Computed values

Ca2Pd3Au4 (Fmmm) by r2SCAN → ε″ (interband, 3 eV) 7.6, ε″ (interband, 5 eV) 5.5
orthorhombic Ba2PtGa5 (Cmcm, No. 63) by r2SCAN → ε″ (interband, 0.5 eV) 91, ε″ (interband, 0.75 eV) 52, ε″ (interband, 1 eV) 41, ε″ (interband, 1.25 eV) 29, ε″ (interband, 1.5 eV) 25, ε″ (interband, 2 eV) 18
tetragonal CaPd4Al8 (I4/mmm, No. 139) by r2SCAN → ε″ (interband, 3 eV) 17, ε″ (interband, 5 eV) 6.5
orthorhombic Th3SnC (Cmcm, No. 63) by r2SCAN → ε″ (interband, 0.5 eV) 66, ε″ (interband, 0.75 eV) 56, ε″ (interband, 1 eV) 46, ε″ (interband, 1.25 eV) 29, ε″ (interband, 1.5 eV) 23, ε″ (interband, 2 eV) 21
RhCuZn6 (Pmm2) by r2SCAN → ε″ (interband, 3 eV) 15, ε″ (interband, 5 eV) 6.9
cubic HfTiMnRu (F-43m, No. 216) by r2SCAN → ε″ (interband, 0.5 eV) 50, ε″ (interband, 0.75 eV) 35, ε″ (interband, 1 eV) 27, ε″ (interband, 1.25 eV) 33, ε″ (interband, 1.5 eV) 30, ε″ (interband, 2 eV) 19
cubic HfTiCoIr (F-43m, No. 216) by r2SCAN → ε″ (interband, 3 eV) 21, ε″ (interband, 5 eV) 17
tetragonal SrCa2Zn (P4mm, No. 99) by r2SCAN → ε″ (interband, 3 eV) 4.0, ε″ (interband, 5 eV) 3.3